ZrNbO4 in C2/m, (100) surface, ending in O over Nb, O and O, from the bulk band edges; r2SCAN; conduction band minimum below the vacuum level 3.91 eV
TlHClBr in Cm, (010) facet, t_film = 10.0 Å; optB88-vdW; conduction band minimum below the vacuum level 2.40 eV
valentinite (Sb2O3), (001) facet, t_film = 8.1 Å; PBEsol; conduction band minimum below the vacuum level 3.64 eV
Ge4Se3S in Pmn21, (010) surface, ending in Ge2Se2 over Ge2SeS, from the bulk band edges; HSE06; conduction band minimum below the vacuum level 3.42 eV